DFT results

[r2SCAN] SnNi2Zr2 in P4/mbm, (1 0 0)-oriented surface, top layer Zr, then Ni: scalar surface stress ½ Tr f (positive if tensile) = 0.8 N/m